Simulation summary

Crystal & Symmetry & Theory & Result \\
\hline
Au3Ta & P4/mmm & LDA & unit cell volume 66.14 Å³; number of atoms in the cell 4 \\
rutile NiF2 & P4_2/mnm & r²SCAN & unit-cell volume 66.36 Å³; number of formula units Z 2 \\
Ga4SrCsH4 & P2/m & PET-OMat-S (machine-learned potential) & cell volume V (Z = 1) 192.3 Å³ \\
CsNaSnO3 & Cmcm & r²SCAN & volume of the unit cell 413.3 Å³; number of atoms in the cell 24 \\